DFT results

PBEsol+SOC gives TaMo3O8 (space group R-3) a net magnetic moment of 0.6 μB per atom.
HSE06 predicts that a (100)-oriented surface of Li2EuGeS4 (space group I-42m) (film 16.2 angstroms in thickness) has a net magnetic moment of 0.9 μB per atom.
r2SCAN+U+rVV10 predicts that BiFe3O6 (space group Pc) has a net magnetic moment of 0.0 μB per atom.
r2SCAN predicts that V5Ge3C (space group P63/mcm) has a net magnetic moment of 0.0 μB per atom.
r2SCAN+rVV10 predicts that TaNF2 (space group P4/nmm) has a net magnetic moment of 0.0 μB per atom.
r2SCAN gives HfCrAl6 (space group P4/mmm) a net magnetic moment of 0.4 μB per atom.
r2SCAN predicts that Ba2CrSbSO5 (space group I4mm) has a net magnetic moment of 0.3 μB per atom.
PBEsol predicts that Zr3Te (space group Amm2) has a net magnetic moment of 0.0 μB per atom.